DFT results

We ran r2SCAN with HSE06 band edges on a Ca_Ag center in CaAgScS3 in P2_1/m (in the growth that favours it most) and found that its formation energy with Fermi level in mid gap is 2.20 eV.